First-principles data

crystal, space group, observed, theory, result
ordered Cd0.5Zn0.5SiP2, "I-4, No. 82", -, r2SCAN meta-GGA, refractive indices for light polarised (across c) 3.105; refractive indices for light polarised (along c) 3.098
Ag(C8H6ON4S)(PF6), "Cm, No. 8", -, r²SCAN and r²SCAN+rVV10, refractive indices for light polarised (at θ = 17° from z and φ = 0° from x) 1.626; refractive indices for light polarised (at θ = 73° from z and φ = 180° from x) 1.776; refractive indices for light polarised (along b) 1.861
CaNiO3, P63mc, -, r²SCAN and r²SCAN+U, refractive indices for light polarised (across c) 2.194; refractive indices for light polarised (along c) 2.868
ordered BeGe0.5Si0.5N2, "I-4, No. 82", -, r2SCAN meta-GGA, refractive indices for light polarised (across c) 2.138; refractive indices for light polarised (along c) 2.155
La3WO6(BO3), P63, -, r2SCAN meta-GGA, refractive indices for light polarised (across c) 2.043; refractive indices for light polarised (along c) 2.066
hexagonal lithium iodide, -, "LiI (NaCl type, Fm-3m): refractive index = 1.96 (single crystal, at 470 nm)", r2SCAN meta-GGA, refractive indices for light polarised (across c) 1.749; refractive indices for light polarised (along c) 1.757
LaCsP4O12, "P21, No. 4", -, r2SCAN meta-GGA, refractive indices for light polarised (along b) 1.556; refractive indices for light polarised (at θ = 6° from z and φ = 0° from x) 1.557; refractive indices for light polarised (at θ = 84° from z and φ = 180° from x) 1.563
In5AgSe8, "P-42m, No. 111", -, r²SCAN and r²SCAN+rVV10, refractive indices for light polarised (across c) 2.712; refractive indices for light polarised (along c) 2.701
ordered Mg0.2Zn0.8O, "P3m1, No. 156", -, r2SCAN meta-GGA, refractive indices for light polarised (across c) 1.992; refractive indices for light polarised (along c) 1.980
calcium pyrotantalate, "Cmc21, No. 36", -, r2SCAN meta-GGA, refractive indices for light polarised (along a) 2.070; refractive indices for light polarised (along b) 2.005; refractive indices for light polarised (along c) 2.051
Ta3SbP6O24, "R3, No. 146", -, r2SCAN meta-GGA, refractive indices for light polarised (across c) 1.808; refractive indices for light polarised (along c) 1.776
WCa2O5, "C2, No. 5", -, r2SCAN meta-GGA, refractive indices for light polarised (along b) 1.811; refractive indices for light polarised (at θ = 37° from z and φ = 0° from x) 1.836; refractive indices for light polarised (at θ = 53° from z and φ = 180° from x) 1.903
ordered W0.75Mo0.25Te0.5Se1.5, "P-6m2, No. 187", -, r2SCAN meta-GGA, refractive indices for light polarised (across c) 4.014; refractive indices for light polarised (along c) 2.613
Lu4Sr3O9, "R3, No. 146", -, r2SCAN meta-GGA, refractive indices for light polarised (across c) 1.922; refractive indices for light polarised (along c) 1.951